compound & symmetry & functional & remark & result \\
\hline
Ca$_2$Pt$_3$Ge$_2$ & #12 & r²SCAN & - & Ca-site V$_{zz}$ 1.63 ×10²¹ V/m²; η of the EFG at Ca 0.38; size of the Ca NMR quadrupolar coupling C$_Q$ 1.61 MHz; highest zero-field quadrupole resonance frequency of the Ca nuclei 0.339 MHz; Ge-site V$_{zz}$ -2.82 ×10²¹ V/m² \\
hexagonal gallium(II) sulfide (0001)/titanium dioxide (100) (P4$_2$/mnm) heterostructure, fit 3 & - & r²SCAN+rVV10 with HSE06 band edges & - & E$_v$(GaS) - E$_v$(TiO$_2$) 2.37 eV; E$_c$(GaS) - E$_c$(TiO$_2$) 1.27 eV \\
ZnSO4 & Cmcm & r²SCAN & without LO-TO splitting & highest optical phonon frequency at Γ 1233 1/cm \\
amorphous InSnGaWO$_x$ (In:Sn:Ga:W = 41:23:19:17) & - & r²SCAN+rVV10 & a learned potential made the glass; this method failed its lab check; its conductivities tend to be low & thermal conductivity at 100 K from Allen-Feldman theory 0.400 W m-1 K-1; thermal conductivity at 150 K from Allen-Feldman theory 0.524 W m-1 K-1; thermal conductivity at 200 K from Allen-Feldman theory 0.610 W m-1 K-1; thermal conductivity at 250 K from Allen-Feldman theory 0.669 W m-1 K-1; thermal conductivity at 400 K from Allen-Feldman theory 0.764 W m-1 K-1; thermal conductivity at 500 K from Allen-Feldman theory 0.794 W m-1 K-1 \\